- WReS₃Se in P3m1: PBE+D3(BJ) unit-cell volume (Z = 1) 108.2 Å³
- β-FeSe in P4/nmm: r2SCAN+D4 unit-cell volume (Z = 2) 85.40 Å³, volume per atom 21.35 Å³